Computed values

isotropic Eliashberg theory in PBEsol run on tetragonal Ru3NbY2 (P4/mmm, No. 123) finished: isotropic Eliashberg T_c = 0.0 K
PBE+D3 run on AuGa2 (Fm-3m), at 2.5 GPa finished: lowest ω_opt(Γ) (< 0 if imaginary) = 154.3 1/cm
PBEsol run on Zr2PtNiSn2 (R3m), +3% uniaxial strain along [1-100] finished: calculated band-gap energy = 0.6 eV
r2SCAN, on the structure from HSE06, of the electrons alone, at long wavelengths run on calcite-type MgCO3 finished: n_r2SCAN = 1.627, Δn (r2SCAN) = 0.173 [expt.: refractive index 1.634 (calcite type, geometric mean of ordinary (twice) and extraordinary indices), size of the birefringence 0.191 (magnesite, at 589 nm, uniaxial negative)]
r2SCAN+rVV10 run on CoMnO3(OH) (P21) finished: formation energy from the elements = -1.6 eV atom⁻¹
PBEsol run on B1 InN (remark: doubtful) finished: electronic DOS in a window of about ±0.4 eV centered on the Fermi energy = 0.029 states/eV per atom
Boltzmann equation in PET-MAD, on a structure that the potential relaxed and DFT didn't run on hexagonal BeNaSb (P63/mmc, No. 194), temperature: 300, grain: 50 finished: mean LTC at room temperature (phonon Boltzmann equation, machine-learned force field) = 8.49 W/mK, κ_L along the highest-κ_L direction (BTE, MLIP, 300 K) = 11.86 W/mK, MLIP-BTE phonon thermal conductivity at room temperature, minimised over all directions = 1.76 W/mK, κ_L anisotropy (max/min) at room temperature from the phonon BTE with an ML potential = 6.75, mean phonon thermal conductivity κ_ph at room temperature for isotopically pure material (Boltzmann transport, machine-learned force field) = 8.58 W/mK, average phonon linewidth-to-frequency ratio at room temperature from the Boltzmann transport equation with a machine-learned interatomic potential = 1.8 %
r2SCAN, averaged at 300 K run on Zr2TiBr6 (Cm) finished: mean hole effective mass m_h* = 0.79 m0